With r2SCAN+rVV10, we obtain for the Mössbauer signal from 99Ru nuclei in CsRuCl6 (R-3m) a Ru isomer shift relative to Ru metal of -0.15 mm/s, a Ru quadrupole coupling constant of 0.07 mm/s, an electric field gradient Vzz at Ru of 0.85 ×10²¹ V/m² and a Ru quadrupolar asymmetry parameter ηQ of 0.00.
Calculations on the 99Ru Mössbauer spectrum of SrCaMnRuO6 (P21) with r2SCAN yield a Ru isomer shift relative to Ru metal of -0.06 mm/s, a Ru quadrupole coupling constant of -0.23 mm/s, an electric field gradient Vzz at Ru of -2.93 ×10²¹ V/m² and a Ru quadrupolar asymmetry parameter ηQ of 0.92.
Calculations on the 99Ru Mössbauer spectrum of Lu2RuRh (Fm-3m) with r2SCAN yield a Ru isomer shift relative to Ru metal of -0.26 mm/s and a Ru quadrupole coupling constant of 0.00 mm/s.
With r2SCAN, we obtain for the Mössbauer signal from 99Ru nuclei in TiNiRuZn (Pmmm) a Ru isomer shift relative to Ru metal of -0.20 mm/s, a Ru quadrupole coupling constant of -0.78 mm/s, an electric field gradient Vzz at Ru of -10.0 ×10²¹ V/m² and a Ru quadrupolar asymmetry parameter ηQ of 0.70.
Calculations on the Mössbauer signal from 99Ru nuclei in Zr3Ru3SiP2 (P-62m) with r2SCAN yield a Ru isomer shift relative to Ru metal of -0.33 mm/s, a Ru quadrupole coupling constant of -0.30 mm/s, an electric field gradient Vzz at Ru of -3.87 ×10²¹ V/m² and a Ru quadrupolar asymmetry parameter ηQ of 0.43.
Calculations on the Mössbauer signal from 99Ru nuclei in Y2RuCu3Ga4 (P-4m2) with r2SCAN yield a Ru isomer shift relative to Ru metal of -0.38 mm/s, a Ru quadrupole coupling constant of -0.22 mm/s, an electric field gradient Vzz at Ru of -2.78 ×10²¹ V/m² and a Ru quadrupolar asymmetry parameter ηQ of 0.00.
With r2SCAN, we obtain for the 99Ru Mössbauer spectrum of YRuZn (Pnma) a Ru isomer shift relative to Ru metal of -0.10 mm/s, a Ru quadrupole coupling constant of -0.32 mm/s, an electric field gradient Vzz at Ru of -4.17 ×10²¹ V/m² and a Ru quadrupolar asymmetry parameter ηQ of 0.41.
Calculations on the Mössbauer signal from 99Ru nuclei in La5RuSi2 (Pbam) with r2SCAN yield a Ru isomer shift relative to Ru metal of 0.30 mm/s, a Ru quadrupole coupling constant of 1.02 mm/s, an electric field gradient Vzz at Ru of 13.1 ×10²¹ V/m² and a Ru quadrupolar asymmetry parameter ηQ of 0.71.